First-principles data

According to PBEsol, Au5Sn (No. 155) (-1.5% biaxial strain in the (0001) plane) has an average in-plane stress (σ_xx + σ_yy)/2 (tensile > 0) of -3.445 GPa.
At the PBEsol level, ordered Ga0.5Al0.5Bi (No. 25) (-3% biaxial strain in the (001) plane) shows an average in-plane stress (σ_xx + σ_yy)/2 (tensile > 0) of -1.970 GPa.